Computed values

r²SCAN with spin-orbit coupling predicts that LiBiS$_2$ (No. 166) has a r2SCAN spin splitting at the valence band maximum of 0.000 meV, a coefficient of the k-linear term in the valence-band-edge spin splitting calculated with r2SCAN of 0.00 eV Å, a Rashba contribution to the spin texture at the valence band edge (r2SCAN) of 0.00 %, a r2SCAN spin splitting at the conduction band minimum of 0.000 meV and a coefficient of the k-linear term in the conduction-band-edge spin splitting calculated with r2SCAN of 0.00 eV Å.